Computed values

CsGeTaS$_5$ (P$\bar{1}$), (001) biaxial strain, ε = +2.4% by DFT-PBEsol => mean atomic volume 27 Å^3/atom
RbKPdH$_2$ (I4mm) by DFT-r2SCAN => mean atomic volume 22 Å^3/atom
Mg$_4$HfGeO$_8$ (F$\bar{4}$3m) by BLYP => mean atomic volume 11 Å^3/atom
ScHfN (P$\bar{6}$m2), pressure: 10 GPa by DFT-PBEsol => mean atomic volume 14 Å^3/atom
Mg$_2$GaGe (C2) by DFT-r2SCAN => mean atomic volume 20 Å^3/atom
ordered Zr$_{0.5}$Ti$_{2.5}$Nb (Fmm2) by DFT-r2SCAN => mean atomic volume 18 Å^3/atom
Ba$_4$AuO (I4$_1$/a) by DFT-r2SCAN => mean atomic volume 40 Å^3/atom
La$_6$SCl$_8$ (R$\bar{3}$) by r2SCAN+rVV10 => mean atomic volume 27 Å^3/atom